tetragonal MgHgPb2As4 (I-4) by r2SCAN meta-GGA → cell volume 474.6 Å³, number of formula units Z 2, volume per atom 29.66 Å³